Nb$_{2}$Pd$_{8}$Ga in Immm; r2SCAN; absorption of a small sphere in water (400 to 700 nm) 8.7 μm²/μm³; absorption of a small sphere in water (700 to 1350 nm) 3.1 μm²/μm³
CoTeSe in P3m1; r²SCAN+rVV10; absorption of a small sphere in water (400 to 700 nm) 18 μm²/μm³; absorption of a small sphere in water (700 to 1350 nm) 6.6 μm²/μm³
Rh$_{5}$PdGa$_{4}$ in P4/mmm; r2SCAN; absorption of a small sphere in water (400 to 700 nm) 17 μm²/μm³; absorption of a small sphere in water (700 to 1350 nm) 5.2 μm²/μm³
Sr$_{2}$IrPt$_{3}$Sn$_{4}$ in P$\bar{4}$m2; r2SCAN; absorption of a small sphere in water (400 to 700 nm) 28 μm²/μm³; absorption of a small sphere in water (700 to 1350 nm) 5.1 μm²/μm³
Ti$_{2}$Ir$_{2}$Au in P4/mbm; r2SCAN; absorption of a small sphere in water (400 to 700 nm) 10 μm²/μm³; absorption of a small sphere in water (700 to 1350 nm) 4.5 μm²/μm³
WNi3Rh in P21/m; r2SCAN; absorption of a small sphere in water (400 to 700 nm) 7.8 μm²/μm³; absorption of a small sphere in water (700 to 1350 nm) 3.1 μm²/μm³
Rb3Ag2CaCl9 in P-3m1; r²SCAN+rVV10; absorption of a small sphere in water (400 to 700 nm) 7.8 μm²/μm³; absorption of a small sphere in water (700 to 1350 nm) 25 μm²/μm³
La2AgC2 in C2/c; r2SCAN; absorption of a small sphere in water (400 to 700 nm) 28 μm²/μm³; absorption of a small sphere in water (700 to 1350 nm) 6.9 μm²/μm³
Fe$_{2}$Ni in P$\bar{3}$m1; r2SCAN; absorption of a small sphere in water (400 to 700 nm) 15 μm²/μm³; absorption of a small sphere in water (700 to 1350 nm) 5.0 μm²/μm³
Li$_{2}$AgSn in Fm$\bar{3}$m; r2SCAN; absorption of a small sphere in water (400 to 700 nm) 13 μm²/μm³; absorption of a small sphere in water (700 to 1350 nm) 6.6 μm²/μm³
TcOs in P$\bar{6}$m2; r2SCAN; absorption of a small sphere in water (400 to 700 nm) 5.9 μm²/μm³; absorption of a small sphere in water (700 to 1350 nm) 4.3 μm²/μm³
BaSrSi2 in Pmc21; r2SCAN; absorption of a small sphere in water (400 to 700 nm) 12 μm²/μm³; absorption of a small sphere in water (700 to 1350 nm) 5.0 μm²/μm³
YPd$_{5}$Ga in P4/mmm; r2SCAN; absorption of a small sphere in water (400 to 700 nm) 13 μm²/μm³; absorption of a small sphere in water (700 to 1350 nm) 6.3 μm²/μm³
ScRhPtAl in F$\bar{4}$3m; r2SCAN; absorption of a small sphere in water (400 to 700 nm) 20 μm²/μm³; absorption of a small sphere in water (700 to 1350 nm) 7.3 μm²/μm³
Ba2MgAu in P4/mmm; r2SCAN; absorption of a small sphere in water (400 to 700 nm) 34 μm²/μm³; absorption of a small sphere in water (700 to 1350 nm) 12 μm²/μm³
La$_{2}$Ni$_{4}$Ga$_{5}$ in Fmmm; r2SCAN; absorption of a small sphere in water (400 to 700 nm) 16 μm²/μm³; absorption of a small sphere in water (700 to 1350 nm) 6.8 μm²/μm³